DFT results

## TlBa2SbO6 [I4/m, No. 87]
DFT-r2SCAN results
D_calc: 7.75 g cm⁻³
cohesion energy: 4.69 eV/atom

## rhombohedral KNbO3, biaxial ε∥ = -2.25%, (0001) plane
RPBE results
calculated minimum direct band gap: 3.487 eV

## Ir2F9 [P1]
DFT-r2SCAN results
D_calc: 6.10 g cm⁻³
decomposition energy (negative if stable): 35 meV atom⁻¹
cohesion energy: 3.58 eV/atom
N(EF): 0.26 per eV per atom

## ZnCrF6 [R-3]
DFT-PBEsol results
net magnetization: 0.25 μB/atom

## BaSi3P2S4 [C2/c, No. 15]
r²SCAN+rVV10 results
D_calc: 3.02 g cm⁻³
decomposition energy (negative if stable): 38 meV atom⁻¹
cohesion energy: 4.54 eV/atom

## MnGa (001) surface [P213, No. 198], film thickness 7.1 Å
DFT-PBEsol results
density of states within about 0.2 eV of the Fermi energy: 0.722 states/eV per atom
spin polarization near EF: -43.18 %
maximum local spin moment: 3.182 Bohr magnetons

## Cd5Zr2S4Cl10 [P2, No. 3]
a calculation of effective masses (r²SCAN on HSE06+D3's structure, without spin-orbit coupling) results
mean hole effective mass mh*: 1.45 m_0
electron effective mass for density of states calculations: 0.49 m_0
m*e along the lightest axis: 0.25 m_0
interband spacing to the next-higher band at the electron band edge: 0.60 eV
valence-band DOS effective mass: 1.41 m_0
effective hole mass mh* along the direction of smallest mass: 0.68 m_0

## CsAu3O2 [P-3m1, No. 164]
r²SCAN+rVV10 results
D_calc: 8.83 g cm⁻³
decomposition energy (negative if stable): 183 meV atom⁻¹
cohesion energy: 3.41 eV/atom

## AuInSn [P4/nmm, No. 129]
SevenNet-0 (machine-learned potential) results
isotropic shear modulus μ (Hill approximation): 5.68 GPa
Young's modulus E in the Hill approximation: 16.41 GPa
elastic stiffness constant C11: 56.48 GPa
elastic stiffness constant C12: 46.29 GPa
elastic stiffness constant C13: 41.77 GPa
elastic stiffness constant C33: 61.32 GPa

## BeAl2VO6 [P212121]
r²SCAN+U results
D_calc: 4.03 g cm⁻³
decomposition energy (negative if stable): 9 meV atom⁻¹

## NaBa2(HF2)F4 [C2/m, No. 12]
DFT-r2SCAN results
formation energy from the elements: -3.42 eV/atom

## ScIn2AlN4 [Cmmm, No. 65]
PET-OMAD-S (machine-learned potential) results
bulk elastic modulus: 199 GPa